Calculated properties

DFT-HSE06 gives triclinic Co(PF6)2 (P-1, triclinic) a calculated E_g of 5.34 eV.
DFT-HSE06 gives rhombohedral Nb4SO7 (R3, rhombohedral) a calculated E_g of 0.00 eV.
HSE06 with spin–orbit coupling gives holes in MgCdTe2 (Pmn21) a thermopower S with 1e+18 carriers/cm³ at room temperature of 460 μV K⁻¹, a thermopower S with 1e+19 carriers/cm³ at room temperature of 273 μV K⁻¹, a thermopower S with 1e+20 carriers/cm³ at room temperature of 131 μV K⁻¹ and a thermopower S with 1e+21 carriers/cm³ at room temperature of 35 μV K⁻¹.
r²SCAN+rVV10 with HSE06 band edges predicts that O on S's site in rock-salt SrS (Fm-3m) (in the growth that favours it most) has a defect formation energy E^f for a mid-gap Fermi level of 0.98 eV.
r²SCAN+U predicts that RbUBr4 (C2/c) has a ΔH_f of -1.84 eV per atom.
DFT-PBEsol predicts that tetragonal Li3Mg (I4/mmm, tetragonal) has a density of states within about 0.2 eV of the Fermi energy of 0.454 states/eV per atom and a ⟨v_F⟩ of 8.288 10⁵ m/s.
DFT-r2SCAN gives hexagonal LuInO3 (P6_3cm, hexagonal) (at 600 kelvin) a frequency below which phonons contribute 50% of κ_L in 100 nm grains of 65 cm⁻¹ and a frequency below which phonons contribute 90% of κ_L in 100 nm grains of 148 cm⁻¹.
r²SCAN+rVV10 gives NaLiHg2Cl6 (R-3) an electron DOS mass m_de of 0.56 m_0, a 300 K effective density of conduction-band states N_C of 1.1e+19 cm⁻³, an energy distance from the lowest conduction band to the next of 0.68 eV, a hole effective mass of 2.2 m_0, a density of states effective mass of holes of 8.0 m_0 and a 300 K effective density of valence-band states N_V of 5.7e+20 cm⁻³.
DFT-PBEsol predicts that tetragonal Ir2ZnGa (P4/mmm, tetragonal) has a V/N of 13.5 Å3/atom.
DFT-HSE06 predicts that cubic EuNiAmSbO6 (F-43m, cubic) has a maximum magnitude of the atomic-sphere moment μ(Eu) of 6.76 μ_B, a maximum magnitude of the atomic-sphere moment μ(Am) of 5.94 μ_B and a maximum magnitude of the atomic-sphere moment μ(Ni) of 1.71 μ_B.
DFT-r2SCAN gives hexagonal YCo3Ge2 (P6/mmm, hexagonal) a partial DOS of Y 4d states at E_F per eV and Y atom of 0.24, a partial DOS of Co 3d states at E_F per eV and Co atom of 0.52, a partial DOS of Ge 4s states at E_F per eV and Ge atom of 0.025 and a partial DOS of Ge 4p states at E_F per eV and Ge atom of 0.15.
DFT-HSE06 gives Na incorporated on the Ca sublattice (NaCa) in orthorhombic calcium fluoride (CaF2) (Pnma, orthorhombic) (1 out of 8) a calculated largest gap near E_F of 9.316 eV, a calculated HOMO-LUMO energy gap ΔE_HL of 0.339 eV, a net μ_spin per cell of 1 μ_B and a largest on-site spin moment of 0.360 μ_B. In experiments on undoped CaF2 (Fm-3m), the band gap is 12.1 eV (bulk).
r²SCAN with HSE06 band edges predicts that a vacant Si site (VSi) in triclinic Ge5Si11 (P1, triclinic) (Wyckoff position 1a (1.0, 0.5, 0.5)) (remark: further charges may be stable) has an unpaired-electron count n_unp at a net charge of 0 of 0.00 and an unpaired-electron count n_unp at a net charge of -1 of 1.
DFT-r2SCAN predicts that tetragonal Zr2RuZn (P4/mmm, tetragonal) has an interband contribution to ε_2 at 0.5 eV of 51, an interband contribution to ε_2 at 0.75 eV of 31, an interband contribution to ε_2 at 1 eV of 28, an interband contribution to ε_2 at 1.25 eV of 30, an interband contribution to ε_2 at 1.5 eV of 32 and an interband contribution to ε_2 at 2 eV of 26.
DFT-HSE06 gives NdSeF (P4/nmm) a ratio of electrical conductivity to relaxation time at 900 K without doping of 0.00016 ×10¹⁸ per Ω m s.
r²SCAN+U gives CsCeF4 (Pnma) a hull distance of 0.0 meV atom⁻¹ and a ρ of 5.43 g/cm³.